Within r²SCAN+U, lithium nickel titanium oxide (LiNiTiO4) in C2/c (remark: without scattering by spins) is found to have a lattice thermal conductivity along a at 300 K by the Boltzmann equation in r2SCAN+U of 9.83 W/(m K), a lattice thermal conductivity along b at 300 K by the Boltzmann equation in r2SCAN+U of 6.62 W/(m K), a lattice thermal conductivity along c at 300 K by the Boltzmann equation in r2SCAN+U of 11.16 W/(m K), a lattice thermal conductivity in its best direction at 300 K by the Boltzmann equation in r2SCAN+U of 11.36 W/(m K) and a mean lattice thermal conductivity with one isotope of each element at 300 K by the Boltzmann equation in r2SCAN+U of 8.26 W/(m K).